First-principles data

r2SCAN+U run on Mn2O8PaY [C2] finished: size of the spin moment per manganese atom with spin-orbit interaction included = 2.60 Bohr magnetons, total spin magnetic moment with spin-orbit coupling = 6.00 μB per formula unit
r2SCAN+U+rVV10 run on CdCl5CoTl [C2/c] finished: size of the spin moment per cobalt atom with spin-orbit interaction included = 2.59 Bohr magnetons
r2SCAN+rVV10 run on Cl6HgLiNp [P312] finished: size of the spin moment per neptunium atom with spin-orbit interaction included = 3.44 Bohr magnetons
r2SCAN run on NiPt6Zn [P4/mmm] finished: size of the spin moment per nickel atom with spin-orbit interaction included = 1.01 Bohr magnetons